First-principles data

## β-niobium monohydride
PBEsol results
remark: without LO-TO splitting
highest Γ-point phonon frequency: 1528 cm^-1

## Nb5MoSb2 (space group P-4m2)
r2SCAN results
CIE 1976 lightness: 82
a* value: -2
CIE b*: 3
chroma (C*ab): 4